| formula | space group | functional | magnetic moment [μB per formula unit] |
|---|---|---|---|
| triclinic TaCd<sub>2</sub>F<sub>6</sub> | P-1, triclinic | r²SCAN+rVV10 | 0.00 |
| HfCo2RuB | P4/mmm | r²SCAN | 0.00 |
| rhombohedral K<sub>2</sub>MgTe<sub>2</sub>O<sub>6</sub> | R-3m, rhombohedral | r²SCAN | 0.00 |
| CsKAs | R-3m | r²SCAN+rVV10 | 0.00 |